Calculated properties

Calculations on Be1 Pb1 S2 (No. 166) with AM05 yield a unit cell volume (hexagonal axes, 12 atoms) of 217.3 Å³.
Calculations on Rb2In7Bi (P4mm) with r2SCAN+rVV10 yield a unit cell volume (Z = 1) of 318.3 Å³ and a volume per atom of 31.83 Å³.
With SevenNet-l3i5 (machine-learned potential), we obtain for Cu7 K1 O4 (No. 12) a unit cell volume of 354.5 Å³ and a number of atoms in the cell of 24.
With r2SCAN+rVV10, we obtain for I3 In1 V1 (No. 63) a unit cell volume (Z = 4) of 668.2 Å³.
With optB86b-vdW, we obtain for Bi4 Sn1 Te7 (No. 164) a unit cell volume of 410.8 Å³, a number of formula units Z of 1 and a volume per atom of 34.23 Å³.
With r2SCAN+rVV10, we obtain for Cu3In (Pm-3m) a unit cell volume of 54.77 Å³ and a number of formula units Z of 1.
With PET-OMAD-S (machine-learned potential), we obtain for Hf1 N4 Zr3 (No. 123) a unit cell volume of 93.38 Å³, a number of formula units Z of 1 and a volume per atom of 11.67 Å³.
Calculations on O5 V1 W1 (No. 25) with DFT (PBE) yield a unit cell volume (14 atoms) of 180.9 Å³.
With DFT (r2SCAN), we obtain for Bi3 Cd2 Cs1 Mg2 (No. 99) a unit cell volume of 272.0 Å³ and a number of formula units Z of 1.
With r2SCAN+SOC, we obtain for Pd3 Sc1 Zn2 (No. 123) a unit cell volume of 91.31 Å³ and a number of formula units Z of 1.
With r2SCAN+rVV10, we obtain for AsPS3 (P21/c) a unit cell volume (Z = 4) of 462.0 Å³.
With DFT (r2SCAN), we obtain for Li2CuIn (F-43m) a unit cell volume of 247.2 Å³, a number of atoms in the cell of 16 and a volume per atom of 15.45 Å³.
With PET-OMAD-S (machine-learned potential), we obtain for Al1 N4 Sc3 (No. 12) a unit cell volume of 167.5 Å³ and a number of formula units Z of 2.
Calculations on Mn3 Nb1 O24 P6 (No. 146) with DFT (r2SCAN) yield a unit cell volume (hexagonal axes) of 1266 Å³, a number of formula units Z of 3 and a volume per atom of 12.41 Å³.
Calculations on InGaSbAs (P3m1) with optB88-vdW yield a unit cell volume of 365.4 Å³ and a number of formula units Z of 3.
Calculations on Mo16 N10 Ta1 W3 (No. 44) with DFT (r2SCAN) yield a unit cell volume (Z = 2) of 724.8 Å³.